At the r²SCAN+D3(BJ) level, an isolated sheet of Nb₃SBr₇ [P3m1, trigonal] (3-layer) (remark: doubtful) shows a surface ionization energy of 6.2 eV.

According to DFT-r2SCAN, a (101) slab of MgLa₂O₄ [I4/mmm, tetragonal] (terminated by a half-occupied layer of MgO, with O beneath, from the bulk band edges) has a surface ionization energy of 5.1 eV.

According to DFT-r2SCAN, a (001) slab of KZn(HPO₄)(H₂PO₄)·H₂O [P1̄, triclinic] (H-terminated, with H₂O₂ beneath, from the bulk band edges) has a surface ionization energy of 7.2 eV.

At the DFT-r2SCAN level, a (110) slab of HfRb₂O₃ [Cmcm, orthorhombic] shows a surface ionization energy of 3.3 eV.